Task: estimate the HISS result for rhombohedral SnSi3 (R3m, No. 160).
Answer: cell volume (hexagonal axes) 555.9 Å³ and number of formula units Z 6

Q: What does SevenNet-l3i5 (machine-learned potential) give for trigonal Al3CuTa4 (P3m1, No. 156)?
A: The conventional cell volume (8 atoms) is 135.2 Å³.

Q: What does r2SCAN give for orthorhombic GaInTeSe (Ima2, No. 46)?
A: The cell volume V is 458.0 Å³ and the number of formula units Z is 4.

Task: estimate the r2SCAN result for orthorhombic Al2CuY (Cmcm, No. 63).
Answer: volume of the conventional unit cell 289.5 Å³, number of formula units Z 4 and volume per atom 18.09 Å³

Task: estimate the MACE-MPA-0 (machine-learned potential) result for tetragonal LiSbAs2 (I-42d, No. 122).
Answer: cell volume V 427.3 Å³, number of formula units Z 4 and volume per atom 26.71 Å³

Task: estimate the HSE06 result for cubic MoBaS3 (Pm-3m, No. 221).
Answer: cell volume (Z = 1) 108.2 Å³

Q: What does r2SCAN give for triclinic ZnMg3Ge2Si2O12 (P1, No. 1)?
A: The unit cell volume (20 atoms) is 211.1 Å³.

Q: What does r2SCAN give for Mo (Fd-3m)?
A: The cell volume V is 389.3 Å³, the number of atoms in the cell is 24 and the volume per atom is 16.22 Å³.